DFT results

BEEF-vdW predicts that W₄B in Cmcm (compare: mixture) has an energy of formation ΔEf at the BEEF-vdW level of -0.138 eV/atom, a formation energy uncertainty from the BEEF-vdW ensemble of 0.053 eV/atom, an uncertainty in the energy above the competing-phase mixture of 5 meV/atom and a proportion of ensemble members predicting it to be more stable than the competing-phase mixture of 0.00 %.